Calculated properties

Ge4Ni2Pt (R-3m) by r2SCAN -> unit cell volume (hexagonal axes, Z = 3) 320.5 Å³
PdTe2 (Pbca) by rev-vdW-DF2 -> unit cell volume 293.9 Å³, number of formula units Z 4
GeRu3Y2 (R-3m) by r2SCAN -> unit cell volume (hexagonal axes) 320.8 Å³, number of atoms in the cell 18
CuGa2GeO6 (P1) by r2SCAN -> unit cell volume 97.40 Å³, number of atoms in the cell 10
WMo2Te6 (Cm) by r2SCAN+rVV10 -> unit cell volume 465.3 Å³, number of atoms in the cell 18, volume per atom 25.85 Å³
As2Cs3PZn3 (Cmcm) by r2SCAN -> unit cell volume 1077 Å³, number of atoms in the cell 36
Mg3Mn2Mo7N14OZn3 (P3m1) by r2SCAN -> unit cell volume 292.8 Å³, number of atoms in the cell 30
ordered AlTe0.25Se0.25S0.5 (R3m) by rVV10 -> unit cell volume (hexagonal axes, 24 atoms) 610.9 Å³
AuLiSb2 (C2/m) by PBEsol (remark: doubtful: it relaxed to a cell whose proportions differ from the given one's by over 8%) -> unit cell volume (Z = 2) 172.3 Å³
zircon-type tantalum borate by r2SCAN -> unit cell volume (Z = 4) 212.2 Å³
Fe3Mn2 (C2/m) by MEAM (force field) -> unit cell volume 119.9 Å³, number of formula units Z 2
UNi2Al3 (P6/mmm) by PBEsol (remark: not the ground state) -> unit cell volume (6 atoms) 90.82 Å³